Simulation summary

Cu3NiO6 (Cmmm), (021) surface by r²SCAN → adsorption energy of OOH by r2SCAN 4.26 eV